Simulation summary

Within r2SCAN with HSE06 band edges, the point defect S_i in SnGa4S7 (space group Pc) (growth conditions most conducive to defect formation) (remark: further charges may be stable) is found to have a formation energy E_f of the defect with charge +2 for a Fermi level at the top of the valence band of -0.40 eV, a formation energy E_f of the defect with charge +1 for a Fermi level at the top of the valence band of 0.73 eV, a formation energy E_f of the defect with charge 0 for a Fermi level at the top of the valence band of 1.70 eV, a formation energy E_f of the defect with charge -1 for a Fermi level at the top of the valence band of 3.82 eV and a formation energy E_f of the defect with charge -2 for a Fermi level at the top of the valence band of 6.04 eV.
Within r2SCAN with HSE06 band edges, the point defect F_S in ordered ZnSe0.75S0.25 (space group P-43m) (growth conditions most conducive to defect formation) is found to have a formation energy E_f of the defect with charge +1 for a Fermi level at the top of the valence band of -0.35 eV and a formation energy E_f of the defect with charge -1 for a Fermi level at the top of the valence band of 3.84 eV.
Within r2SCAN with HSE06 band edges, the point defect Li_Sr in SnHf3Sr4O12 (space group P-1) (Wyckoff 2i, x = 0.01, y = 0.52, z = 0.25, growth conditions giving the defect its lowest formation energy) is found to have a formation energy E_f of the defect with charge +1 for a Fermi level at the top of the valence band of 1.85 eV, a formation energy E_f of the defect with charge 0 for a Fermi level at the top of the valence band of 2.26 eV and a formation energy E_f of the defect with charge -1 for a Fermi level at the top of the valence band of 3.21 eV.